First-principles data

At the r2SCAN level, Sc$_4$TaN$_5$ [I4/m, tetragonal] shows a difference in %R between polarizations (λ = 555 nm) of 6 points.